DFT results

Calculations on the Ta-V-Ru compound TaV2Ru [F-43m, cubic] with r2SCAN yield an interband ε2 (3 eV) of 22 and an interband ε2 (5 eV) of 16. With r2SCAN, we obtain for the Mg-Ag-Bi compound MgAg4Bi [F-43m, cubic] an interband ε2 (0.5 eV) of 57, an interband ε2 (0.75 eV) of 25, an interband ε2 (1 eV) of 20, an interband ε2 (1.25 eV) of 26, an interband ε2 (1.5 eV) of 31 and an interband ε2 (2 eV) of 26. With r2SCAN, we obtain for the titanium cobalt germanide Ti4CoGe [P4/mcc, tetragonal] an interband ε2 (0.5 eV) of 77, an interband ε2 (0.75 eV) of 49, an interband ε2 (1 eV) of 33, an interband ε2 (1.25 eV) of 31, an interband ε2 (1.5 eV) of 23 and an interband ε2 (2 eV) of 20. Calculations on the cobalt aluminum silicide Co3Al2Si [P4/mmm, tetragonal] with r2SCAN yield an interband ε2 (0.5 eV) of 33, an interband ε2 (0.75 eV) of 17, an interband ε2 (1 eV) of 9.9, an interband ε2 (1.25 eV) of 11, an interband ε2 (1.5 eV) of 11 and an interband ε2 (2 eV) of 11. Calculations on the scandium tin antimonide Sc6Sn2Sb [P-62m, hexagonal] with r2SCAN yield an interband ε2 (3 eV) of 12 and an interband ε2 (5 eV) of 9.6. Calculations on La4PtIn12 [Im-3m] with r2SCAN yield an interband ε2 (0.5 eV) of 98, an interband ε2 (0.75 eV) of 62, an interband ε2 (1 eV) of 55, an interband ε2 (1.25 eV) of 35, an interband ε2 (1.5 eV) of 35 and an interband ε2 (2 eV) of 24. With r2SCAN, we obtain for YSc3Rh4 [R-3m] an interband ε2 (0.5 eV) of 83, an interband ε2 (0.75 eV) of 48, an interband ε2 (1 eV) of 33, an interband ε2 (1.25 eV) of 23, an interband ε2 (1.5 eV) of 14 and an interband ε2 (2 eV) of 11. With r2SCAN, we obtain for Pd4Cu4Zn [I4/mmm] an interband ε2 (3 eV) of 10 and an interband ε2 (5 eV) of 5.5.